{"formula": "Sn₄As₃", "sg": "I-43d, cubic", "xc": "r²SCAN+rVV10", "magnetic moment [μB per atom]": 0.00}
{"formula": "RbPbPS₄", "sg": "P2₁2₁2₁, orthorhombic", "case": "CB electrons", "xc": "HSE06 + SOC", "Seebeck coefficient at 900 K (doping 1e+18 per cm³) [μV/K]": -679, "Seebeck coefficient at 900 K (doping 1e+19 per cm³) [μV/K]": -481, "Seebeck coefficient at 900 K (doping 1e+20 per cm³) [μV/K]": -285, "Seebeck coefficient at 900 K (doping 1e+21 per cm³) [μV/K]": -113}
{"formula": "Ti3NbFe8", "sg": "R3m", "xc": "r²SCAN", "calculated band gap [eV]": 0.00}
{"formula": "TaRu₅Ga₄", "sg": "P4/mmm, tetragonal", "xc": "r²SCAN", "reflectance (450 nm) [%]": 48, "reflectance (550 nm) [%]": 47, "reflectance (633 nm) [%]": 45, "reflectance (650 nm) [%]": 44}
{"formula": "Y₂CuTe₄", "sg": "Fd-3m, cubic", "case": "(311) facet", "xc": "r²SCAN", "surface energy [J/m²]": 0.45}
{"formula": "Ni2PdB", "sg": "Cmcm", "xc": "r²SCAN", "mean Bader charge (Ni) [e]": 0.13, "mean Bader charge (Pd) [e]": -0.17, "mean Bader charge (B) [e]": -0.09}
{"formula": "Cu2MgO4", "sg": "I41/a", "case": "O 1s core level, reference: IrO2, in space group 136", "xc": "r²SCAN", "binding energy from the valence band top [eV]": 527.89, "binding energy shift [eV]": -2.11, "initial state part of the shift [eV]": -2.52, "screening part of the shift [eV]": 0.42}
{"formula": "CaZnSn", "sg": "P6₃mc, hexagonal", "xc": "r²SCAN", "remark": "metallic, and in good metals electrons carry most of the heat", "electronic thermal conductivity by Wiedemann Franz at 300 K [W/(m K)]": 19, "bulk over shear modulus": 1.26, "longitudinal sound speed [km/s]": 4.51, "transverse sound speed [km/s]": 2.80, "mean sound speed [km/s]": 3.09, "Debye temperature [K]": 321, "minimum lattice thermal conductivity [W/(m K)]": 0.68}
{"formula": "SrCu4SbP2", "sg": "P4/mmm", "xc": "r²SCAN", "interband ε2 (0.5 eV)": 44, "interband ε2 (0.75 eV)": 46, "interband ε2 (1 eV)": 22, "interband ε2 (1.25 eV)": 18, "interband ε2 (1.5 eV)": 10, "interband ε2 (2 eV)": 7.4}
{"formula": "Sn₂GeSi", "sg": "I-42d, tetragonal", "xc": "r²SCAN", "lattice constant a [Å]": 6.069, "lattice constant c [Å]": 12.14, "density [g/cm³]": 5.023, "mean distance to the nearest neighbour [Å]": 2.618}
{"formula": "SbOBr", "sg": "P4/nmm, tetragonal", "xc": "SevenNet-0+D3(BJ) (machine-learned potential)", "volume [Å³ per atom]": 19.9}
{"formula": "Sn₂IF₃", "sg": "Cmcm, orthorhombic", "case": "(100) facet, Sn₂IF₃-terminated, with Sn₂IF₃ beneath, from the bulk band edges", "xc": "HSE", "surface electron affinity [eV]": 2.49}
{"formula": "Cd3HgS2Se2", "sg": "R3m", "case": "+3% biaxial strain in the (10-10) plane", "xc": "Stillinger-Weber (force field)", "volume [Å³ per atom]": 27.3}
{"formula": "Mg₃STe₂", "sg": "Imm2, orthorhombic", "xc": "vdW-DF2", "bulk modulus [GPa]": 37}
{"formula": "Ti3P-type Ta₃Ge", "case": "(100) facet", "xc": "r²SCAN", "surface energy [J/m²]": 2.64}
{"formula": "TlICl", "sg": "I4/mmm, tetragonal", "xc": "HSE", "calculated least direct gap [eV]": 2.59, "calculated band gap with spin-orbit coupling [eV]": 2.22, "calculated least direct gap with spin-orbit coupling [eV]": 2.23}